DFT results

We ran r2SCAN+U on Zn2V3O8 [R-3m] and found that its total spin moment is 0.00 μB/formula unit.
When Y2Fe2AlSb [Amm2, No. 38] is calculated with DFT (PBEsol) (remark: another spin order may be lower), the total spin moment is 2.45 μB/formula unit.
We ran r2SCAN+D4 on Bi4Sb2Te3 [P-3m1, No. 164] and found that its total spin moment is 0.00 μB/formula unit.
We ran DFT (r2SCAN) on NpNi2Ge2 [P4/mmm, No. 123] and found that its total spin moment is 0.01 μB/formula unit.
We ran r2SCAN+rVV10 on SrTe2 [P4/nmm, No. 129] and found that its total spin moment is 0.00 μB/formula unit.
We ran DFT (r2SCAN) on BaRu2Sb2 [I4/mmm] and found that its total spin moment is 0.00 μB/formula unit.
When KSrI3 [R3c, No. 161] is calculated with DFT (r2SCAN), the total spin moment is 0.00 μB/formula unit.
We ran r2SCAN+U on BaTi6O12 [C2/m, No. 12] and found that its total spin moment is 2.00 μB/formula unit.
When InGeSe [R-3m, No. 166] is calculated with vdW-DF-cx, the total spin moment is 0.00 μB/formula unit.
We ran DFT (PBEsol) on RuCoNi [P3m1] (remark: another spin order may be lower) and found that its total spin moment is 1.90 μB/formula unit.
We ran r2SCAN+rVV10 on KLa2Ti6Bi10 [Fmmm, No. 69] (remark: the magnetic order is undecided) and found that its total spin moment is 0.58 μB/formula unit.
We ran DFT (PBE) on matlockite-type PbBrF and found that its total spin moment is 0.00 μB/formula unit.
When ScGa11Si36C36N12 [Cm, No. 8] is calculated with DFT (r2SCAN), the total spin moment is 0.00 μB/formula unit.
We ran DFT (r2SCAN) on HfPtCu [P4/nmm] and found that its total spin moment is 0.00 μB/formula unit.
We ran DFT (r2SCAN) on Zr2Ti2WC5 [C2/m, No. 12] and found that its total spin moment is 0.00 μB/formula unit.
We ran r2SCAN+rVV10 on RuVO5 [Cc] and found that its total spin moment is 0.00 μB/formula unit.
We ran DFT (r2SCAN) on Na2TiTeO6 [R3] and found that its total spin moment is 0.00 μB/formula unit.
When VCrPt6 [P4/mmm, No. 123] is calculated with DFT (r2SCAN), the total spin moment is 4.35 μB/formula unit.
We ran r2SCAN+U on KPbCeBr6 [P-31c, No. 163] and found that its total spin moment is 1.00 μB/formula unit.
We ran DFT (PBEsol) on VFe2Co [P4/mmm] (remark: doubtful) and found that its total spin moment is 4.32 μB/formula unit.
When Mo4IrCoSi2 [P-4m2, No. 115] is calculated with hybrid DFT (HSE06) (remark: another spin order may be lower), the total spin moment is 1.82 μB/formula unit.
When LiMnFeF6 [P321, No. 150] is calculated with r2SCAN+U, the total spin moment is 0.00 μB/formula unit.
When ThMnAsN [P4/nmm, No. 129] is calculated with r2SCAN+rVV10, the total spin moment is 0.00 μB/formula unit.
We ran DFT (r2SCAN) on C15 CaNi2 and found that its total spin moment is 0.4 μB/formula unit.
We ran r2SCAN+rVV10 on K2Gd2Sb2Se9 [C2/m, No. 12] and found that its total spin moment is 0.00 μB/formula unit.
We ran DFT (r2SCAN) on Ti2Nb3Co4CuGe5 [Pnma, No. 62] and found that its total spin moment is 0.00 μB/formula unit.
When IrCo3 [P-6m2] is calculated with WC, the total spin moment is 5.31 μB/formula unit.
When Na2SbBr5 [C2, No. 5] is calculated with r2SCAN+rVV10, the total spin moment is 0.00 μB/formula unit.
When Pt3CdIn5 [P3m1] is calculated with DFT (r2SCAN), the total spin moment is 0.00 μB/formula unit.
We ran PBEsol+SOC on Zr2IrCo [R-3m, No. 166] and found that its total spin moment is 0.00 μB/formula unit.
When Cu3Au-type VPt3 is calculated with r2SCAN+rVV10 (remark: doubtful), the total spin moment is 1.30 μB/formula unit.
When RbNdO2 [R-3m, No. 166] is calculated with DFT (PBEsol) (remark: other calculations of this phase find no net moment), the total spin moment is 3.0 μB/formula unit.